Hf2RhAs (space group P21/m) by r2SCAN meta-GGA → CIE 1976 lightness 73, a* (CIELAB colour) 0.00, b* (CIELAB color) 3, chroma (C*_ab) 3
monoclinic Ga2I3 (space group P21/c, No. 14) by r2SCAN+rVV10 → nearest-neighbour Ga–Ga distance 2.38 Å, nearest-neighbour bond length d(Ga–I) 2.60 Å
orthorhombic Ag2YF6 (space group Immm, No. 71) by r2SCAN meta-GGA → cell volume per atom 13.8 A^3/atom
triclinic ZnBaP2O7 (space group P-1, No. 2) by r2SCAN meta-GGA → specific heat c_v at 298 K 0.490 kJ/(kg K)
rhombohedral NiBa4O6 (space group R-3c, No. 167), temperature: 300 K by r2SCAN+U → lattice thermal conductivity κ_L 3.0 W/m·K, isotope-pure lattice thermal conductivity (LTC) 3.0 W/m·K, lattice thermal conductivity including grain-boundary scattering (100 nm grains) 2.2 W/m·K, lattice thermal diffusivity (D_lat) 1.4 mm²/s, C_V 2.12 MJ/(m³ K), heat-capacity-weighted anharmonic linewidth (% of frequency) 2.4
triclinic Cs2PSe5 (space group P-1, No. 2), (101) face, outermost layer Cs, subsurface 3 Se, from the bulk band edges by r2SCAN+rVV10 → VBM depth below vacuum 4.31 eV
tetragonal Ga2AuRhCa (space group P4/nmm, No. 129) by r2SCAN meta-GGA → density of states at the Fermi level with spin-orbit coupling 0.46 per eV per atom
monoclinic RhScLi2O4 (space group P2/m, No. 10) by TPSSh → calculated widest band gap in the vicinity of the Fermi level 2.581 eV, calculated E_LUMO − E_HOMO 2.581 eV